Simulation summary

Within r²SCAN, Ba2Zn3Ga (Fmmm) is found to have an EFG Vzz (Ga) of 1.37 ×10²¹ V/m², a Ga quadrupolar asymmetry parameter ηQ of 0.85, an unsigned quadrupole coupling constant (QCC) of Ga of 5.65 MHz and a highest Ga NQR frequency of 3.15 MHz.